Simulation summary

[DFT-PBEsol] MgInBi (space group F-43m): Hill shear modulus = 13.57 GPa, VRH-averaged elastic modulus E = 36.54 GPa, elastic stiffness c11 = 69.63 GPa, elastic stiffness c12 = 24.84 GPa, elastic stiffness c44 = 9.58 GPa, VRH Poisson's ratio = 0.347
[DFT-r2SCAN] CaAgAl3 (space group I4mm): CIELAB lightness L* = 80, colour parameter a* = 4, CIE 1976 b* coordinate = -2, colour coordinate C* (CIELAB) = 4
[DFT-r2SCAN] Ni8Ge2As (space group C2/m): electric field gradient Vzz at Ge = 4.36 ×10²¹ V/m², η of the EFG at Ge = 0.11, size of the Ge NMR quadrupolar coupling CQ = 20.6 MHz, highest Ge NQR frequency = 3.44 MHz, electric field gradient Vzz at As = -5.96 ×10²¹ V/m², η of the EFG at As = 0.24
[r²SCAN+rVV10] Sr2CaP2 (space group Ibam): size of the Ca NMR quadrupolar coupling CQ = 2.20 MHz, highest Ca NQR frequency = 0.422 MHz, electric field gradient Vzz at P = -1.19 ×10²¹ V/m², η of the EFG at P = 0.06
[PBEsol, with the gap widened to HSE06's] pyrite-type CdS2: high-frequency dielectric constant with the band gap corrected to the HSE06 value = 6.7, total (electronic + ionic) dielectric constant with the gap shifted to that of HSE06 = 13.7
[DD-RSH-CAM] Rb2Li2SiO4 (space group P-1), Si on Li's site, site 2i at 0.43 0.19 0.44: transition level (+3/+1) above Ev = 4.36 eV, transition level (+3/+1) below Ec = 3.88 eV
[DFT-HSE06] PuBr3-type DyCl3, valence-band holes: thermoelectric power (TEP) at 600 K with doping of 1e+18 per cubic centimetre = 669 μV/K, thermoelectric power (TEP) at 600 K with doping of 1e+19 per cubic centimetre = 471 μV/K, thermoelectric power (TEP) at 600 K with doping of 1e+20 per cubic centimetre = 277 μV/K, thermoelectric power (TEP) at 600 K with doping of 1e+21 per cubic centimetre = 112 μV/K
[DFT-r2SCAN] KNb3O12Se2 (space group Pbcm): E above hull = 0.0 meV atom⁻¹, cohesion energy = 5.49 eV/atom, density = 4.32 g/cm3
[r²SCAN+rVV10] Bi2NdTl3S6 (space group C2/m): energy separation between the two highest valence bands = 0.61 eV
[r²SCAN+rVV10] PrCe2K3S6 (space group C2/m): me* (⊥ ab) = 0.90 m_0, electron mass parallel to the a-axis = 1.1 m_0, electron effective mass along the b axis = 1.1 m_0
[DFT-r2SCAN] GaAg5 (space group C2/m): compression modulus = 100 GPa
[DFT-r2SCAN] Ca3LaPt2 (space group Pmc21): imaginary dielectric function ε2 (interband only) at 3 eV = 5.0, imaginary dielectric function ε2 (interband only) at 5 eV = 7.4
[DFT-r2SCAN] Nb3Co3C (space group Fd-3m): total magnetic moment per atom = 0.63 μB/atom
[DFT-r2SCAN] Al3PdSc2 (space group P6_3/mmc): electric field gradient Vzz at Sc = -0.41 ×10²¹ V/m², η of the EFG at Sc = 0.00, size of the Sc NMR quadrupolar coupling CQ = 2.20 MHz, highest Sc NQR frequency = 0.472 MHz, electric field gradient Vzz at Pd = 1.91 ×10²¹ V/m², η of the EFG at Pd = 0.00
[r²SCAN with HSE06 band edges] Ga4HgP4Se (space group R3m), C_P center, site 3a at 0 0 0.84: acceptor level (0/−1) above Ev = 0.05 eV, acceptor level (0/−1) below Ec = 1.58 eV
[Eliashberg theory (on r²SCAN's linear response, with PBEsol's spin-orbit correction)] Ta2NiAl3 (space group R-3m): γ (r2SCAN, with SOC correction if any) = 9.06 mJ/(mol K²), superconducting transition temperature from anisotropic Eliashberg theory in r2SCAN, including any correction for spin-orbit coupling = 0.0 K, dimensionless e-ph coupling constant = 0.25, Tc from the isotropic Eliashberg equations using r2SCAN with any SOC correction applied = 0.0 K, λ × mean-squared phonon energy from r2SCAN (SOC correction included, if any) = 147 meV², electron-phonon-coupling-weighted log-average phonon energy = 19.2 meV